Simulation summary

According to HSE06 hybrid DFT, the (01-12) face of β-strontium cyanamide (R-3m, rhombohedral) (outermost layer N, subsurface SrC, from the bulk band edges) has a surface IP of 5.18 eV.

At the r2SCAN+rVV10 level, Ag$_4$GeTe$_3$ (Cc, monoclinic) shows a stiffness coefficient c$_{44}$ of 15.0 GPa, a stiffness coefficient c$_{55}$ of 9.5 GPa, a stiffness coefficient c$_{66}$ of 15.1 GPa, a stiffness coefficient c$_{15}$ of 4.7 GPa, a stiffness coefficient c$_{25}$ of 3.4 GPa and a stiffness coefficient c$_{35}$ of -0.7 GPa.

At the r2SCAN meta-GGA level, Hg$_3$STe$_2$ (Cc, monoclinic) shows a mass density of 7.678 g/cm^3, a mean nearest-neighbor separation of 2.665 angstrom, an a of 7.776 angstrom, a unit-cell edge length b of 13.49 angstrom, a lattice parameter c of 7.768 angstrom and an angle β between the conventional lattice vectors a and c of 109.3 deg.

According to r2SCAN+rVV10, the (100) face of BiAg$_3$Te$_4$ (C2/m, monoclinic) has a surface energy of 0.47 J m-2.

According to r2SCAN+rVV10, SnCd$_3$Rb$_4$Br$_{12}$ (Im-3m, cubic) has a minimum Cd–Br interatomic distance of 2.69 angstrom, a minimum Sn–Br interatomic distance of 2.84 angstrom and a minimum Rb–Br interatomic distance of 3.91 angstrom.

According to r2SCAN meta-GGA, LaNi2AsN (Cmcm) has a percentage lattice strain Δa/a at 1% volume dilatation of 0.28, an axial strain ε$_b$ (%) at a volume strain of 1% of 0.38 and a percentage change in lattice constant c for a volume change of 1% of 0.33.

According to r2SCAN meta-GGA, Ga2Al2C (R-3m) has a formation energy per atom of -0.04 eV atom⁻¹.

At the r2SCAN with HSE06 band edges level, Sm vacancy in K3Sm(PO4)2 (P21/m) (in the growth that favours it most) (remark: further charges may be stable; By its imaginary polar vibration the perfect crystal would distort at 0 K, and these numbers are for the undistorted form) shows a defect formation energy with E$_F$ halfway between the VBM and CBM of -0.45 eV.

According to HSE06 hybrid DFT, AgEuSeF (P4/nmm, tetragonal) ([110] axis strained by +3%, remaining dimensions unchanged) has a minimum optical phonon frequency ω$_{min}$ at the Γ point (imaginary modes negative) of 40.35 cm⁻¹.

At the r2SCAN with HSE06 band edges level, a vacant In site in indium niobate (InNbO$_4$) (C2/m, monoclinic) (remark: further charges may be stable) shows an emission bandwidth at 300 K for electron capture by a center of charge +1 of 0.83 eV.

According to r2SCAN+U, TiInF$_6$ (P-1, triclinic) has an electron effective mass along a direction 10° from [1−11] of 2.7 m_e, an electron effective mass along a direction 9° from [11−1] of 2.9 m_e and an electron effective mass along a direction 6° from [1−1−1] of 5.5 m_e.

According to r2SCAN+rVV10, melt-quenched amorphous Si$_{0.56}$Al$_{0.22}$B$_{0.22}$O$_{1.25}$N$_{0.35}$ (remark: a learned potential made the glass) has a harmonic specific heat at 500 K of 1.02 J/g·K and a harmonic specific heat at 600 K of 1.09 J/g·K.

At the r2SCAN meta-GGA level, HfEuLi$_2$F$_8$ (I-4, tetragonal) shows an absolute local spin moment on Eu including SOC of 6.72 μB and a total spin magnetization with SOC of 6.98 μB per formula unit.

According to DFT (PBEsol), CoRuIrMgC (Pmm2, orthorhombic) (4/4 superlattice) has a mass density of 10.62 g/cm^3, a mean nearest-neighbor separation of 2.100 angstrom, an a of 3.753 angstrom, a unit-cell edge length b of 4.022 angstrom, a lattice parameter c of 16.10 angstrom and a mean bond length at the Ru site for 2-fold coordination of 2.001 angstrom.

According to DFT (PBEsol), Zn$_2$STe (R3m, rhombohedral) ((10-10) in-plane biaxial strain of +3%) (remark: doubtful: the gap is so narrow that the bands may be crossed or inverted) has a calculated energy gap of 0.03 eV. Experiment gives unstrained ZnS0.5Te0.5 (alloy) a band gap of 2.36 eV.

At the r2SCAN meta-GGA level, S$_4$O$_{11}$ (P2$_1$, monoclinic) shows a compression modulus of 8 GPa.